Simulation summary

crystal & symmetry & system & method & remark & result \\
\hline
AuInSnS3 & Cmcm & holes & HSE06 + spin-orbit coupling & - & thermopower at 600 K for a doping level of 1e+18 cm⁻³ 554 μV/K; thermopower at 600 K for a doping level of 1e+19 cm⁻³ 357 μV/K; thermopower at 600 K for a doping level of 1e+20 cm⁻³ 170 μV/K; thermopower at 600 K for a doping level of 1e+21 cm⁻³ 55 μV/K \\
RbBe2P3O10 & C2/c & holes & r²SCAN + spin-orbit coupling & The holes are so heavy that they may hop rather than move in bands, which the calculation assumes & thermopower at 600 K for a doping level of 1e+18 cm⁻³ 799 μV/K; thermopower at 600 K for a doping level of 1e+19 cm⁻³ 600 μV/K; thermopower at 600 K for a doping level of 1e+20 cm⁻³ 401 μV/K; thermopower at 600 K for a doping level of 1e+21 cm⁻³ 196 μV/K \\
O$_6$P$_2$Pd & Pmna, no. 53 & valence-band holes & r²SCAN + spin-orbit coupling & The holes are so heavy that they may hop rather than move in bands, which the calculation assumes & thermopower at 600 K for a doping level of 1e+18 cm⁻³ 826 μV/K; thermopower at 600 K for a doping level of 1e+19 cm⁻³ 628 μV/K; thermopower at 600 K for a doping level of 1e+20 cm⁻³ 429 μV/K; thermopower at 600 K for a doping level of 1e+21 cm⁻³ 229 μV/K \\
As$_3$Ge$_2$PZn$_2$ & C2, no. 5 & conduction electrons & r²SCAN + spin-orbit coupling & The undoped crystal's own electrons and holes change the coefficient by 10 μV/K or more up to 10¹⁸ per cm³ at 900 K, and the second set's often at heavier doping and lower temperature too. Those values hang on the gap, and on giving electrons and holes the same relaxation time. r2SCAN usually makes a gap too narrow. HSE06 gives these bands a gap of 1.30 eV & thermopower at 600 K for a doping level of 1e+18 cm⁻³ -470 μV/K; thermopower at 600 K for a doping level of 1e+19 cm⁻³ -301 μV/K; thermopower at 600 K for a doping level of 1e+20 cm⁻³ -169 μV/K; thermopower at 600 K for a doping level of 1e+21 cm⁻³ -76 μV/K \\
Ba$_2$Bi$_2$S$_5$ & C2/m, no. 12 & conduction electrons & r²SCAN + spin-orbit coupling & The undoped crystal's own electrons and holes change the coefficient by 10 μV/K or more up to 10¹⁸ per cm³ at 900 K, and the second set's often at heavier doping and lower temperature too. Those values hang on the gap, and on giving electrons and holes the same relaxation time. r2SCAN usually makes a gap too narrow. HSE06 gives these bands a gap of 1.28 eV & thermopower at 600 K for a doping level of 1e+18 cm⁻³ -605 μV/K; thermopower at 600 K for a doping level of 1e+19 cm⁻³ -409 μV/K; thermopower at 600 K for a doping level of 1e+20 cm⁻³ -230 μV/K; thermopower at 600 K for a doping level of 1e+21 cm⁻³ -89 μV/K \\
B$_2$C$_2$Er & P4/mbm, no. 127 & conduction electrons & r²SCAN + spin-orbit coupling & The undoped crystal's own electrons and holes change the coefficient by 10 μV/K or more up to 10²⁰ per cm³ at 300 K, up to 10²¹ at 600 K and up to 10²¹ at 900 K, and the second set's often at heavier doping and lower temperature too. Those values hang on the overlap, and on giving electrons and holes the same relaxation time. r2SCAN can close a real gap. In the DFT code and without spin-orbit coupling, HSE06 gives these bands no gap & thermopower at 600 K for a doping level of 1e+18 cm⁻³ -10 μV/K; thermopower at 600 K for a doping level of 1e+19 cm⁻³ -10 μV/K; thermopower at 600 K for a doping level of 1e+20 cm⁻³ -10 μV/K; thermopower at 600 K for a doping level of 1e+21 cm⁻³ -9 μV/K \\
FO$_3$VZn & P2$_1$/m, no. 11 & conduction electrons & HSE06 + spin-orbit coupling & - & thermopower at 600 K for a doping level of 1e+18 cm⁻³ -805 μV/K; thermopower at 600 K for a doping level of 1e+19 cm⁻³ -606 μV/K; thermopower at 600 K for a doping level of 1e+20 cm⁻³ -409 μV/K; thermopower at 600 K for a doping level of 1e+21 cm⁻³ -222 μV/K \\
AsBa$_2$MgSb & Cmc2$_1$, no. 36 & valence-band holes & HSE06 + spin-orbit coupling & - & thermopower at 600 K for a doping level of 1e+18 cm⁻³ 560 μV/K; thermopower at 600 K for a doping level of 1e+19 cm⁻³ 365 μV/K; thermopower at 600 K for a doping level of 1e+20 cm⁻³ 186 μV/K; thermopower at 600 K for a doping level of 1e+21 cm⁻³ 57 μV/K \\
AsBi$_3$Te$_3$ & P2$_1$/m, no. 11 & conduction electrons & r²SCAN + spin-orbit coupling & The undoped crystal's own electrons and holes change the coefficient by 10 μV/K or more up to 10²⁰ per cm³ at 300 K, up to 10²⁰ at 600 K and up to 10²⁰ at 900 K, and the second set's often at heavier doping and lower temperature too. Those values hang on the overlap, and on giving electrons and holes the same relaxation time. r2SCAN can close a real gap. HSE06 gives these bands no gap & thermopower at 600 K for a doping level of 1e+18 cm⁻³ -96 μV/K; thermopower at 600 K for a doping level of 1e+19 cm⁻³ -99 μV/K; thermopower at 600 K for a doping level of 1e+20 cm⁻³ -114 μV/K; thermopower at 600 K for a doping level of 1e+21 cm⁻³ -77 μV/K \\
CaSnF6 & R-3 & holes & r²SCAN + spin-orbit coupling & The holes are so heavy that they may hop rather than move in bands, which the calculation assumes & thermopower at 600 K for a doping level of 1e+18 cm⁻³ 933 μV/K; thermopower at 600 K for a doping level of 1e+19 cm⁻³ 735 μV/K; thermopower at 600 K for a doping level of 1e+20 cm⁻³ 536 μV/K; thermopower at 600 K for a doping level of 1e+21 cm⁻³ 338 μV/K \\
AgF$_4$In & P2$_1$/c, no. 14 & conduction electrons & r²SCAN + spin-orbit coupling & - & thermopower at 600 K for a doping level of 1e+18 cm⁻³ -487 μV/K; thermopower at 600 K for a doping level of 1e+19 cm⁻³ -291 μV/K; thermopower at 600 K for a doping level of 1e+20 cm⁻³ -118 μV/K \\
2H-BaNiO3 & P63/mmc & electrons & r²SCAN+U + spin-orbit coupling & - & thermopower at 600 K for a doping level of 1e+18 cm⁻³ -820 μV/K; thermopower at 600 K for a doping level of 1e+19 cm⁻³ -621 μV/K; thermopower at 600 K for a doping level of 1e+20 cm⁻³ -424 μV/K; thermopower at 600 K for a doping level of 1e+21 cm⁻³ -230 μV/K \\